Calculated properties

formula	symmetry	method	calculated band gap [eV]
SrCaP2 (strontium calcium phosphide)	P-62m	DD-RSH-CAM with spin-orbit coupling	1.3